DFT results

## δ-NbN(100) on top of stannite Cu₂CdGeTe₄(001)
r²SCAN+rVV10 results
minimum atom–atom distance between film and substrate: 1.98 Å
interface dipole: -1.15 eV

## hexagonal V₂AlC(101̄0) on top of cubic CaTe(100)
r²SCAN+rVV10 results
minimum atom–atom distance between film and substrate: 2.72 Å
interface dipole: 0.808 eV

## C15 YNi₂(111) on top of hexagonal MoS₂(0001)
r²SCAN+rVV10 results
minimum atom–atom distance between film and substrate: 2.14 Å

## cubic TiN(100) on top of cubic Li₃Sb(100)
r²SCAN+rVV10 results
minimum atom–atom distance between film and substrate: 1.96 Å
interface dipole: 0.432 eV

## hexagonal WC(112̄0) on top of rhombohedral Al₂O₃(011̄2)
r²SCAN+rVV10 results
minimum atom–atom distance between film and substrate: 2.10 Å
interface dipole: 0.68 eV

## hexagonal TaSi₂(101̄0) on top of triclinic Te₃SeO₈(001)
r²SCAN+rVV10 results
minimum atom–atom distance between film and substrate: 1.63 Å
interface dipole: -1.16 eV

## hexagonal TaSi₂(101̄0) on top of zircon-type CaCrO₄(100)
r²SCAN+rVV10 results
minimum atom–atom distance between film and substrate: 1.68 Å
interface dipole: -1.48 eV

## hexagonal Ta₅N₆(0001) on top of orthorhombic ScAlO₃(110)
r²SCAN+rVV10 results
minimum atom–atom distance between film and substrate: 1.97 Å
interface dipole: 0.231 eV

## rhombohedral CuAlO₂(112̄0) on top of SiO₂(101) [P4₁2₁2]
r²SCAN+rVV10 results
minimum atom–atom distance between film and substrate: 1.67 Å

## Pm-3m NiAl(110) on I-42d SiO2(100)
r²SCAN+rVV10 results
minimum atom–atom distance between film and substrate: 1.81 Å

## monoclinic CoGe(001) on top of bcc W(110)
r²SCAN+rVV10 results
minimum atom–atom distance between film and substrate: 2.24 Å

## rutile RuO₂(101) on top of antifluorite Li₂O(111)
r²SCAN+rVV10 results
minimum atom–atom distance between film and substrate: 1.86 Å
interface dipole: 1.52 eV

## hexagonal Mg(0001) on top of β-Mg₂V₂O₇(001)
r²SCAN+rVV10 results
minimum atom–atom distance between film and substrate: 1.93 Å
interface dipole: -0.458 eV

## trigonal GeO₂(101̄0) on top of orthorhombic SiSe₂(100)
r²SCAN+rVV10 results
minimum atom–atom distance between film and substrate: 2.50 Å

## fcc Ni(110) on top of trigonal GeO₂(101̄1)
r²SCAN+rVV10 results
minimum atom–atom distance between film and substrate: 1.92 Å
interface dipole: -0.776 eV

## cubic TiW(110) [bcc (110)] on top of tetragonal LuVO₄(100)
r²SCAN+rVV10 results
minimum atom–atom distance between film and substrate: 1.93 Å
interface dipole: -0.22 eV